Ti5MnRu4 in P4/mmm by r²SCAN => optical dielectric constant (real part, 633 nm) 18, dielectric loss factor ε″ at 633 nm wavelength 32
Sn₂Au₃Si in C2/c by r²SCAN => optical dielectric constant (real part, 633 nm) -9.7, dielectric loss factor ε″ at 633 nm wavelength 25
Sn₂AgTe₄ in R-3m by r2SCAN+rVV10 => optical dielectric constant (real part, 633 nm) 5.5, dielectric loss factor ε″ at 633 nm wavelength 13
Ga₂YLa₂ in P4/mbm by r²SCAN => optical dielectric constant (real part, 633 nm) -2.2, dielectric loss factor ε″ at 633 nm wavelength 10
Zn₂Rh₃Co in P4/mmm by r²SCAN => optical dielectric constant (real part, 633 nm) -4.4, dielectric loss factor ε″ at 633 nm wavelength 23
IrZr₆N₄ in Cmcm by r²SCAN => optical dielectric constant (real part, 633 nm) -7.5, dielectric loss factor ε″ at 633 nm wavelength 18
Al₃CuHf₂ in R-3m by r²SCAN => optical dielectric constant (real part, 633 nm) 4.1, dielectric loss factor ε″ at 633 nm wavelength 18
Cu4AgAl3 in Pmma by r²SCAN => optical dielectric constant (real part, 633 nm) -2.2, dielectric loss factor ε″ at 633 nm wavelength 22
Ru₂VNb₃ in Cmmm by r²SCAN => optical dielectric constant (real part, 633 nm) 1.4, dielectric loss factor ε″ at 633 nm wavelength 39
IrRh₄Mn in Cmmm by r²SCAN => optical dielectric constant (real part, 633 nm) -22, dielectric loss factor ε″ at 633 nm wavelength 39
L21 GaCo₂Sc by r²SCAN => optical dielectric constant (real part, 633 nm) 6.2, dielectric loss factor ε″ at 633 nm wavelength 20
In₂Au₄CaBa in R-3m by r²SCAN => optical dielectric constant (real part, 633 nm) -11, dielectric loss factor ε″ at 633 nm wavelength 9.0
Cu₃PdY₂Ge₄ in P-4m2 by r²SCAN => optical dielectric constant (real part, 633 nm) -3.1, dielectric loss factor ε″ at 633 nm wavelength 16
Zr₃HfN in Cm by r²SCAN => optical dielectric constant (real part, 633 nm) 1.7, dielectric loss factor ε″ at 633 nm wavelength 24
SnGaRbTe₃ in Cmcm by r2SCAN+rVV10 => optical dielectric constant (real part, 633 nm) 13, dielectric loss factor ε″ at 633 nm wavelength 5.4
Sc₈NSe₃S₃ in R-3m by r²SCAN => optical dielectric constant (real part, 633 nm) -3.3, dielectric loss factor ε″ at 633 nm wavelength 10
In₆AgSr in P4/mmm by r²SCAN => optical dielectric constant (real part, 633 nm) -6.7, dielectric loss factor ε″ at 633 nm wavelength 24
Y3Mg4Cu4 in Immm by r²SCAN => optical dielectric constant (real part, 633 nm) -9.5, dielectric loss factor ε″ at 633 nm wavelength 16
Cu2AuIn4 in R-3m by r²SCAN => optical dielectric constant (real part, 633 nm) -20, dielectric loss factor ε″ at 633 nm wavelength 20
Pd₉Zr₂Ca in P4/mmm by r²SCAN => optical dielectric constant (real part, 633 nm) 25, dielectric loss factor ε″ at 633 nm wavelength 36
Zr2AlSb3 in P-4m2 by r²SCAN => optical dielectric constant (real part, 633 nm) 12, dielectric loss factor ε″ at 633 nm wavelength 13
In₃Pd₁₂W in P4/mmm by r²SCAN => optical dielectric constant (real part, 633 nm) -10, dielectric loss factor ε″ at 633 nm wavelength 28
Zr2ZnAl in Cmmm by r²SCAN => optical dielectric constant (real part, 633 nm) 0.52, dielectric loss factor ε″ at 633 nm wavelength 17
Ga₂InAu₄ in R-3m by r²SCAN => optical dielectric constant (real part, 633 nm) -23, dielectric loss factor ε″ at 633 nm wavelength 16
Zn₆Pd₅Rh in Cmmm by r²SCAN => optical dielectric constant (real part, 633 nm) -5.3, dielectric loss factor ε″ at 633 nm wavelength 15
Ga₂In₅ in P-1 by r²SCAN => optical dielectric constant (real part, 633 nm) -36, dielectric loss factor ε″ at 633 nm wavelength 22
Sn₈AuLa₂ in P4/mmm by r²SCAN => optical dielectric constant (real part, 633 nm) -21, dielectric loss factor ε″ at 633 nm wavelength 22
In₃Mg₂Sr₂ in Cmcm by r²SCAN => optical dielectric constant (real part, 633 nm) 1.5, dielectric loss factor ε″ at 633 nm wavelength 29
Mg6Ga5Sn in Cmmm by r²SCAN => optical dielectric constant (real part, 633 nm) -8.2, dielectric loss factor ε″ at 633 nm wavelength 13
UNI in P4/nmm by r2SCAN+rVV10 => optical dielectric constant (real part, 633 nm) 6.4, dielectric loss factor ε″ at 633 nm wavelength 3.3
ZnRh₄Hf₃ in R-3m by r²SCAN => optical dielectric constant (real part, 633 nm) 4.0, dielectric loss factor ε″ at 633 nm wavelength 11
InNi₂P in Pmmn by r²SCAN => optical dielectric constant (real part, 633 nm) 1.3, dielectric loss factor ε″ at 633 nm wavelength 20